Calculated properties

Q: What does DFT-PBE give for DyMn$_3$CoB (P6/mmm)?
A: The unit cell volume (Z = 2) is 157.9 Å³ and the volume per atom is 13.16 Å³.

Task: estimate the rVV10 result for Sb2OSSe (C2/m).
Answer: unit cell volume (20 atoms) 476.5 Å³ and volume per atom 23.83 Å³

Task: estimate the r2SCAN+rVV10 result for BiIn2AsS6 (Cm).
Answer: unit cell volume 922.8 Å³, number of atoms in the cell 40 and volume per atom 23.07 Å³

Task: estimate the DFT-PBEsol result for GeSi3O8 (P-4).
Answer: unit cell volume 183.6 Å³ and number of atoms in the cell 12

Task: estimate the hybrid DFT (HSE06) result for ScNiCuAl (P-3m1).
Answer: unit cell volume 120.1 Å³, number of atoms in the cell 8 and volume per atom 15.02 Å³

Q: What does DFT-PBEsol give for AgP2 (P21/c)?
A: The unit cell volume is 219.2 Å³ and the number of formula units Z is 4.

Task: estimate the r2SCAN+D3(BJ)-ATM result for Zn$_5$SeTe$_4$ (R3m).
Answer: unit cell volume (hexagonal axes, 30 atoms) 810.5 Å³

Task: estimate the DFT-PBEsol result for CsKLiBi (R3m) (remark: doubtful: two programs disagree under PBEsol).
Answer: unit cell volume (hexagonal axes, 12 atoms) 506.8 Å³

Q: What does hybrid DFT (HSE06) give for Mg$_4$SiGeO$_8$ (F-43m)?
A: The unit cell volume is 542.0 Å³, the number of formula units Z is 4 and the volume per atom is 9.679 Å³.

Task: estimate the GFN1-xTB (tight binding) result for zinc-blende AlAs (F-43m).
Answer: unit cell volume 173.5 Å³, number of atoms in the cell 8 and volume per atom 21.69 Å³

Task: estimate the MACE-MPA-0 (machine-learned potential) result for TiNbAlC (P-6m2).
Answer: unit cell volume 114.9 Å³ and number of atoms in the cell 8

Task: estimate the optB86b-vdW result for Ti$_3$TaSi$_8$ (C222).
Answer: unit cell volume 341.0 Å³ and number of formula units Z 2

Task: estimate the r2SCAN+rVV10 result for BiRuS (P2$_1$/c).
Answer: unit cell volume (Z = 4) 234.2 Å³

Task: estimate the DFT (r2SCAN) result for GaAl3SbAs3 (R3m).
Answer: unit cell volume (hexagonal axes) 583.8 Å³ and number of formula units Z 3

Q: What does MACE-MPA-0 (machine-learned potential) give for AlRuAs (P4/nmm)?
A: The unit cell volume (6 atoms) is 97.58 Å³ and the volume per atom is 16.26 Å³.

Q: What does PET-MAD-S 1.6 (machine-learned potential) give for Bi$_2$Te$_3$ (R-3c)?
A: The unit cell volume (hexagonal axes) is 1153 Å³ and the number of atoms in the cell is 30.

Q: What does DFT-PBEsol give for CrB$_2$ (R-3m)?
A: The unit cell volume (hexagonal axes, 18 atoms) is 138.1 Å³.

Q: What does MACE-MPA-0 (machine-learned potential) give for Ca$_2$HfZrSb$_4$ (P2/m)?
A: The unit cell volume is 225.1 Å³ and the number of atoms in the cell is 8.

Q: What does DFT (LDA) give for SnPbGe$_2$Se$_4$ (Pm)?
A: The unit cell volume (Z = 1) is 189.9 Å³.

Task: estimate the PBE+D3(BJ) result for 2H-WSSe (P63mc).
Answer: unit cell volume (Z = 2) 111.4 Å³ and volume per atom 18.56 Å³

Q: What does rVV10 give for InGaTe$_2$S (Cm)?
A: The unit cell volume is 599.7 Å³ and the number of atoms in the cell is 20.

Q: What does DFT-PBEsol give for MgHfTiO$_5$ (Amm2)?
A: The unit cell volume (Z = 4) is 390.8 Å³.

Q: What does N12 give for NbIrCo$_2$ (P4/mmm)?
A: The unit cell volume (4 atoms) is 50.87 Å³.

Task: estimate the r2SCAN+U result for TiV$_2$O$_4$ (Imma).
Answer: unit cell volume 310.5 Å³ and number of atoms in the cell 28

Q: What does HSEsol give for hauerite (MnS$_2$)?
A: The unit cell volume (12 atoms) is 219.1 Å³.

Q: What does DFT-PBEsol give for PtAl$_6$Ge$_2$ (P-62m)?
A: The unit cell volume is 150.6 Å³ and the number of atoms in the cell is 9.

Q: What does PET-MAD-S 1.6 (machine-learned potential) give for Pb$_2$SSe (C2/m)?
A: The unit cell volume is 449.9 Å³ and the number of atoms in the cell is 16.

Task: estimate the revTPSS result for Ag$_6$SbAsO$_8$ (P23).
Answer: unit cell volume 238.0 Å³, number of atoms in the cell 16 and volume per atom 14.88 Å³

Q: What does SevenNet-l3i5 (machine-learned potential) give for Ni$_2$Ge (P6$_3$/mmc)?
A: The unit cell volume (Z = 2) is 71.01 Å³ and the volume per atom is 11.84 Å³.

Task: estimate the SevenNet-l3i5 (machine-learned potential) result for ZrPt$_5$Ag$_2$ (I4/mmm).
Answer: unit cell volume 268.6 Å³ and number of formula units Z 2

Q: What does MACE-MPA-0 (machine-learned potential) give for SnS$_2$ (I-42d)?
A: The unit cell volume (Z = 4) is 356.8 Å³.

Task: estimate the DFT (r2SCAN) result for ScAlO3 (R3c).
Answer: unit cell volume (hexagonal axes) 292.8 Å³ and number of formula units Z 6